Simulation summary

Y3AlN (Pm-3m) was studied in PET-OMat-S (machine-learned potential), where its volume of the conventional unit cell equals 108.8 Å³ and its number of formula units Z equals 1.
CdSnS2 (P-6m2, hexagonal) was studied in r2SCAN+rVV10, where its unit cell volume (Z = 2) equals 246.9 Å³.
Within DFT (r2SCAN), BaIr2 (P4_332, cubic) is found to have a cell volume of 306.9 Å³ and a number of atoms in the cell of 12.
Ba2YAgO4 (P4/mmm) was studied in rSCAN, where its unit cell volume equals 160.4 Å³, its number of atoms in the cell equals 8 and its volume per atom equals 20.05 Å³.
Hf3NbRu2Zn2 (I4mm, tetragonal) was studied in PET-OMAD-S (machine-learned potential), where its volume of the conventional unit cell (Z = 2) equals 266.6 Å³ and its volume per atom equals 16.66 Å³.
Within MACE-MPA-0 (machine-learned potential), Ti2W7 (P-3m1) is found to have a cell volume of 144.7 Å³ and a number of formula units Z of 1.
Hg2MnZnS2Se2 (Cm, monoclinic) was studied in DFT (PBEsol) (remark: not the ground state), where its unit cell volume (Z = 2) equals 384.8 Å³.
Sr2ZrTiO6 (Fm-3m, cubic) was studied in DFT (r2SCAN), where its unit cell volume equals 521.2 Å³ and its number of formula units Z equals 4.
Within rVV10, Mn6GaGe (P4/mmm) (remark: not the ground state) is found to have a volume of the conventional unit cell (Z = 1) of 97.96 Å³.
RbKTa2Te2O12 (Imm2, orthorhombic) was studied in DFT (r2SCAN), where its volume of the conventional unit cell (36 atoms) equals 542.2 Å³.
Cu4NiSn (C2, monoclinic) was studied in MACE-MPA-0 (machine-learned potential), where its unit cell volume equals 160.0 Å³, its number of formula units Z equals 2 and its volume per atom equals 13.33 Å³.
Within MACE-MPA-0 (machine-learned potential), Co2C (Pnnm) is found to have a conventional cell volume (Z = 2) of 54.92 Å³ and a volume per atom of 9.153 Å³.